- KNa$_{3}$F$_{4}$ [Pm$\bar{3}$m]: PBE directionally averaged linear coefficient of thermal expansion (CTE) at 300 K 44.48 10⁻⁶/K, average Grüneisen parameter at 300 K 2.049, C$_{p}$ at 300 K 201.52 J/(mol K), entropy (298.15 K) 258.08 J/(mol K)
- rock-salt TlCl [Fm$\bar{3}$m]: PBEsol directionally averaged linear coefficient of thermal expansion (CTE) at 300 K 34.29 10⁻⁶/K, average Grüneisen parameter at 300 K 1.889, C$_{p}$ at 300 K 52.12 J/(mol K), entropy (298.15 K) 111.50 J/(mol K); vs observed: TlCl (Pm-3m): linear thermal expansion coefficient = 53 10⁻⁶/K (293 to 333 K), Grüneisen parameter = 2.46; TlCl (cubic, Pm-3m): heat capacity = 52.72 J/(mol K) (single crystal), standard entropy = 111 J/(mol K) (298 K)
- B2 HfRu [Pm-3m]: PBEsol directionally averaged linear coefficient of thermal expansion (CTE) at 300 K 6.202 10⁻⁶/K, average Grüneisen parameter at 300 K 1.668, C$_{p}$ at 300 K 48.24 J/(mol K), entropy (298.15 K) 67.72 J/(mol K)
- WNbSi$_{4}$ [P4/mmm]: PET-OMAD-S (machine-learned potential) entropy (298.15 K) 135.72 J/(mol K)